Calculated properties

4H-SiC [P63mc], Si on C's site next to interstitial C
functional: HSE
remark: Si_C–C_i(+2) has rearranged away from the named sites
pairing energy (energy released on pairing) for Si_C^{×} + C_i^{••} -> (Si_C-C_i)^{••}: 3.24 eV

wurtzite zinc(II) oxide, N dopant on an O site neighboring a Zn-site vacancy
functional: HSE
remark: N_O–v_Zn(+3) can rearrange into a lower defect; N_O–v_Zn can rearrange into a lower defect; the host may rearrange around N_O(+3)
pairing energy (energy released on pairing) for N_O^{•••} + V_Zn^{×} -> (N_O-V_Zn)^{•••}: 5.27 eV